Computed values

1. AlGa2In2P2As3 (Cm, No. 8): DFT-PBEsol cell volume 473.9 Å³, number of atoms in the cell 20
2. purple plague (AuAl2) (Fm-3m): PW91+SOC cell volume 221.8 Å³, number of formula units Z 4, volume per atom 18.48 Å³